Ga2In3YN6 (gallium indium yttrium nitride) in #38 | PET-OMAD-S (machine-learned potential) | volume of the unit cell: 287.5 Å³ | number of formula units Z: 2 | volume per atom: 11.98 Å³
CeMg2Si2-type BaPd2As2 | DFT (PBE) | unit cell volume: 112.4 Å³ | number of atoms in the cell: 5
Cd2SnPbP3Sb in #1 | r2SCAN meta-GGA | cell volume: 227.4 Å³ | number of formula units Z: 1
SiSn in #186 | DFT-LDA | unit cell volume: 103.4 Å³ | number of formula units Z: 2 | volume per atom: 25.85 Å³